LaTaO4 [P-4m2]
functional: MACE-MPA-0+D3(BJ) (machine-learned potential)
unit-cell volume (6 atoms): 74.12 Å³

orthorhombic Fe2CoNi [#47]
functional: GGA-PBEsol
unit-cell volume (4 atoms): 43.26 Å³

LiAsO3 [R-3c]
functional: RPBE
unit-cell volume (hexagonal axes, 30 atoms): 392.6 Å³

cubic TiMo2Al [#216]
functional: GGA-PBEsol
unit-cell volume (Z = 4): 243.4 Å³

tetragonal La3Si2 [#127]
functional: r2SCAN+rVV10
unit-cell volume (Z = 2): 279.2 Å³

tetragonal Pt2Ni [#139]
functional: rVV10
unit-cell volume: 87.41 Å³
number of atoms in the cell: 6
volume per atom: 14.57 Å³

tetragonal InAlAs2 [#123]
functional: r2SCAN+rVV10
unit-cell volume (4 atoms): 82.59 Å³
volume per atom: 20.65 Å³

cubic BeCr2S4 [#227]
functional: r²SCAN
unit-cell volume (Z = 8): 907.8 Å³

monoclinic Bi2CdSnO6 [#7]
functional: r²SCAN
unit-cell volume: 284.0 Å³
number of atoms in the cell: 20

zinc-blende SiGe
functional: MS2
unit-cell volume: 171.2 Å³
number of formula units Z: 4
volume per atom: 21.40 Å³

monoclinic Mn4PdPtNi6 [#12]
functional: GGA-PBEsol
remark: doubtful: it relaxed to a cell whose proportions differ from the given one's by over 8%
unit-cell volume (Z = 2): 286.0 Å³

orthorhombic La2SeO5 [#39]
functional: HSE06+D3(BJ)
unit-cell volume (Z = 8): 1031 Å³